Computed values

| compound | space group | method | result | measured |
|---|---|---|---|---|
| Th4UO10 | #166 | r2SCAN+U | site moments (U) 1.74 μB | - |
| cotunnite-type PbBr2 | #62 | PET-MAD (a learned potential that was trained on r2SCAN), at its own relaxed structure and not DFT's | formation energy -1.06 eV per atom | formation enthalpy -66.2 kcal/mol (PbCl2 type, 298 K) |